{"formula": "hexagonal gallium(III) nitride", "case": "H at an interstitial site (H_i)", "xc": "the study of a defect in DD-RSH-CAM (with r²SCAN's lattice and size correction)", "defect's acceptor level by DD-RSH-CAM, above the valence-band top [eV]": 3.27, "defect's deepest level by DD-RSH-CAM, from the nearer band edge [eV]": 0.36, "interstitial hydrogen's donor level below the conduction-band bottom, by DD-RSH-CAM [eV]": 0.36, "formation energy of interstitial H⁺ at the valence-band top, from H2 gas, by DD-RSH-CAM [eV]": -0.30}